First-principles data

* BaMoOF4 (Pbcm), (010) surface, ending in 3 F over Ba, from the bulk band edges: DFT-HSE06 E_vac − E_CBM 3.20 eV
* Pt3BaGeSi (Cmcm, #63): DFT-r2SCAN Ge quadrupolar coupling constant CQ (absolute value) 37.5 MHz, max. NQR freq. (Ge) 6.22 MHz, Vzz(Si) -3.30 ×10²¹ V/m², electric field gradient asymmetry η at the silicon nucleus 0.06
* MgZn2S3 (Imm2), S on Zn's site, in the growth that favours it most: r2SCAN with HSE06 band edges E_form at the VBM (q = +3) 1.44 eV, E_form at the VBM (q = +2) 1.15 eV, E_form at the VBM (q = +1) 1.52 eV, E_form at the VBM (q = 0) 2.35 eV, E_form at the VBM (q = -1) 4.32 eV, E_form at the VBM (q = -2) 7.00 eV
* Ga3CuTi2 (Cm, #8): DFT-r2SCAN 11 component of the elastic stiffness tensor in Voigt notation 237 GPa, 12 component of the elastic stiffness tensor in Voigt notation 95.0 GPa, 13 component of the elastic stiffness tensor in Voigt notation 54.0 GPa, 22 component of the elastic stiffness tensor in Voigt notation 242 GPa, 23 component of the elastic stiffness tensor in Voigt notation 88.9 GPa, 33 component of the elastic stiffness tensor in Voigt notation 223 GPa
* MgB2C2(103) surface (Ibam, #72): DFT-r2SCAN surface energy per unit area 1.32 J/m²
* Pt8CuMn (P4/m, #83): DFT-HSE06 (remark: not the ground state) magnetic moment per atom 0.76 μB/atom
* LaNiCuGa (R3m): r2SCAN+rVV10 N(E) within ~0.2 eV of EF 0.678 states/eV per atom, Fermi velocity averaged over the Fermi surface 3.990 10⁵ m/s
* K2MgH3F (Immm): DFT-r2SCAN harmonic mean of the directional hole effective masses 1.743 m_e
* amorphous Si55La36Mg9 oxide: r2SCAN+rVV10 (remark: a learned potential made the glass; this method failed its lab check; its conductivities tend to be low) Allen-Feldman thermal conductivity at 300 K 0.648 W/(m·K), α(300 K) 0.321 mm²/s
* InPd5Sc6 (C2/m, #12), V_Pd^0 (site 1 of 3), 24-atom cell, from the pure elements: DFT-r2SCAN formation energy 2.24 eV
* Al2Ni9Cr (P4/mmm, #123): DFT-r2SCAN ΔEf -0.28 eV per atom
* Ti (titanium) (R-3m, #166): r2SCAN+D4 magnetic moment per atom 0.00 μB/atom